Simulation summary

At the DFT (PBE) level, Si-site P (P(Si)) (site 1 of 5) in Ge7Si5 in No. 8 (x_P = 10%) shows a calculated gap between the highest occupied and lowest unoccupied levels of 0.000 eV.
At the DFT (PBE) level, a neutral Si vacancy (site 2 of 9) in GeSi3 in P3m1 (48-atom cell) shows a calculated gap between the highest occupied and lowest unoccupied levels of 0.000 eV.